DFT results

r²SCAN gives Pd2BaAs2 (I4/mmm, no. 139) an atomic volume of 21.2 Å3/atom.
DFT-LDA predicts that Cd2Zn4S3Se3 (P3m1) has an atomic volume of 21.8 Å3/atom.